Computed values

rubidium zinc gallium bromide (RbZnGaBr6) (P312); r2SCAN (remark: without LO-TO splitting); highest Γ-point phonon frequency 212 1/cm
cesium copper bromide (CsCuBr2) (P4/nmm); PET-OMAD-S (machine-learned potential) (remark: without LO-TO splitting); highest Γ-point phonon frequency 189 1/cm
Nb3Pd (Pm-3n); PET-OMat-S (machine-learned potential) (remark: without LO-TO splitting); highest Γ-point phonon frequency 261 1/cm
lanthanum yttrium platinum germanide (LaYPtGe) (Amm2); PBEsol (remark: without LO-TO splitting); highest Γ-point phonon frequency 178 1/cm
barium osmium bismuth oxide (Ba2OsBiO6) (R-3), uniaxial [1-100] strain of +1.5%; HSE06 (remark: not the ground state; without LO-TO splitting); highest Γ-point phonon frequency 750 1/cm
GeS2 (I-42d), +2.4% uniaxial strain along [110], other dimensions held; r2SCAN (remark: without LO-TO splitting); highest Γ-point phonon frequency 401 1/cm
beta-KrF2, at p = 4 GPa; rVV10 (remark: without LO-TO splitting); highest Γ-point phonon frequency 513 1/cm
IrSe2 (Pnma); r2SCAN (remark: without LO-TO splitting); highest Γ-point phonon frequency 283 1/cm
Cd7Se3Te4 (R3m); Stillinger-Weber (force field) (remark: without LO-TO splitting); highest Γ-point phonon frequency 243 1/cm
MgAg2Al2 (C2/m), at 4.5 GPa; EAM (force field) (remark: doubtful: it relaxed to a cell whose proportions differ from the given one's by over 8%; without LO-TO splitting); highest Γ-point phonon frequency 276 1/cm
Sr6Ge5N2 (Pmmn); r2SCAN (remark: without LO-TO splitting); highest Γ-point phonon frequency 649 1/cm
chromium vanadium fluoride (CrVF5) (C2/c); r2SCAN+U (remark: without LO-TO splitting); highest Γ-point phonon frequency 610 1/cm
CsCl-type CoAl, (111) biaxial strain, ε = +3%; HSE03 (remark: without LO-TO splitting); highest Γ-point phonon frequency 351 1/cm
zirconium vanadium oxide (Zr11VO24) (P1); r2SCAN+U (remark: without LO-TO splitting); highest Γ-point phonon frequency 772 1/cm
Hf4BN3 (Pm-3m); PBEsol (remark: without LO-TO splitting); highest Γ-point phonon frequency 630 1/cm
WO(SO4)2 (P2_1/c); r2SCAN+rVV10 (remark: without LO-TO splitting); highest Γ-point phonon frequency 1411 1/cm
C12H12N10O10S2Zn (P-1); r2SCAN+rVV10 (remark: without LO-TO splitting); highest Γ-point phonon frequency 3272 1/cm
Ba4Hf3O10 (I4/mmm); PBEsol (remark: without LO-TO splitting); highest Γ-point phonon frequency 709 1/cm
K2LaYO4 (P2/m), +2.25% shear strain between [010] and [001]; PBEsol (remark: without LO-TO splitting); highest Γ-point phonon frequency 479 1/cm
cesium tin lead antimonide (Cs4Sn3PbSb4) (P3m1), (10-10) biaxial strain, ε = -0.8%; r2SCAN (remark: without LO-TO splitting); highest Γ-point phonon frequency 161 1/cm
BaAs2B2O7 (R32); PET-OMAD-S (machine-learned potential) (remark: without LO-TO splitting); highest Γ-point phonon frequency 1163 1/cm
intermetallic WRu (Pmma), lattice fixed to that of WPt; PBEsol (remark: without LO-TO splitting); highest Γ-point phonon frequency 173 1/cm
ZrSe2I2 (C2/m), (001) biaxial strain, ε = +2%; MACE-MPA-0+D3(BJ) (machine-learned potential) (remark: without LO-TO splitting); highest Γ-point phonon frequency 282 1/cm
intermetallic Rh3IrAl4 (P4/mmm); HSE06 (remark: without LO-TO splitting); highest Γ-point phonon frequency 440 1/cm